{"compound": "Fe6CoPtPd2Ni2", "space_group": "Cm", "method": "BLYP", "remark": "another spin order may be lower", "total magnetic moment [μB/formula unit]": 19.54}
{"compound": "TlLuZnS3", "space_group": "Cmcm, No. 63", "method": "r2SCAN", "total magnetic moment [μB/formula unit]": 0.00}